| compound | symmetry | functional | result |
|---|---|---|---|
| SrCa2Mg | P4/mmm | r2SCAN | average Bader charge of Sr 0.82 e; average Bader charge of Ca 0.53 e; average Bader charge of Mg -1.89 e |
| Mn₂Pt₃Ta | P4/mmm | r2SCAN | formation energy from the elements -0.73 eV per atom |